PBEsol gives Sc$_6$Mg$_6$ReAu$_{11}$Sn$_{12}$ (space group No. 6) a unit cell volume (36 atoms) of 795.6 Å³.
r²SCAN+rVV10 gives Na$_6$AgBr$_8$ (space group No. 225) a unit cell volume (60 atoms) of 1600 Å³.
PBEsol predicts that Au$_3$Se$_2$ (space group No. 113) has a unit cell volume (Z = 2) of 218.0 Å³ and a volume per atom of 21.80 Å³.
r2SCAN predicts that rock-salt GaP (space group Fm-3m) has a unit cell volume of 133.8 Å³ and a number of formula units Z of 4.
PBEsol gives CuMn$_2$GeO$_6$ (space group No. 146) a unit cell volume (hexagonal axes, 30 atoms) of 292.0 Å³.
HSE06 gives CdAlF$_5$ (space group No. 71) a unit cell volume of 186.1 Å³ and a number of atoms in the cell of 14.
r2SCAN gives Ta3Ni (space group Pm-3n) a unit cell volume of 129.9 Å³ and a number of atoms in the cell of 8.
r2SCAN predicts that fcc copper has a unit cell volume of 45.89 Å³, a number of atoms in the cell of 4 and a volume per atom of 11.47 Å³.
LDA predicts that Mo2P2O (space group R-3m) has a unit cell volume (hexagonal axes, Z = 3) of 260.0 Å³ and a volume per atom of 17.33 Å³.
rVV10 gives AlPS$_3$ (space group No. 12) a unit cell volume (20 atoms) of 450.5 Å³.
MACE-MPA-0 (machine-learned potential) predicts that Sn$_2$HfTiO$_6$ (space group No. 107) has a unit cell volume of 290.4 Å³ and a number of formula units Z of 2.
PBEsol gives Mg$_4$Au$_6$InHg (space group No. 10) a unit cell volume (Z = 1) of 214.4 Å³ and a volume per atom of 17.87 Å³.
r2SCAN predicts that CuMg2TaO5 (space group Cm) has a unit cell volume (Z = 6) of 610.7 Å³.
r2SCAN predicts that Rb$_4$NaGeO$_3$(NH)(NH$_2$) (space group No. 2) has a unit cell volume (Z = 2) of 477.1 Å³.
PET-OMAD-S (machine-learned potential) gives SrTl2P2 (space group C2/m) a unit cell volume of 271.7 Å³ and a number of atoms in the cell of 10.
PBE predicts that PbCdTe$_2$ (space group No. 156) has a unit cell volume (Z = 1) of 167.8 Å³.
LDA predicts that MgCu2-type CaAl$_2$ has a unit cell volume of 486.4 Å³ and a number of formula units Z of 8.
MACE-MPA-0 (machine-learned potential) gives Zn$_2$Cd$_2$S$_3$Se (space group No. 123) a unit cell volume of 157.0 Å³ and a number of atoms in the cell of 8.
r²SCAN+D4 predicts that B2 caesium auride has a unit cell volume of 76.38 Å³, a number of formula units Z of 1 and a volume per atom of 38.19 Å³.
MACE-MPA-0 (machine-learned potential) predicts that ScPd$_4$ZnInGa (space group No. 71) (remark: doubtful: it relaxed to a cell whose proportions differ from the given one's by over 8%) has a unit cell volume (Z = 4) of 521.4 Å³.
PBEsol gives Ca$_3$CdO$_4$ (space group No. 47) a unit cell volume of 107.4 Å³ and a number of atoms in the cell of 8.
r²SCAN-L gives B$_4$N$_2$PAs (space group No. 156) a unit cell volume (Z = 1) of 74.30 Å³.
r2SCAN predicts that Hf$_4$Co$_2$IrCu (space group No. 166) has a unit cell volume (hexagonal axes, Z = 3) of 396.7 Å³ and a volume per atom of 16.53 Å³.
r²SCAN+rVV10 gives Na$_2$InAlTe$_4$ (space group No. 82) a unit cell volume of 560.0 Å³ and a number of formula units Z of 2.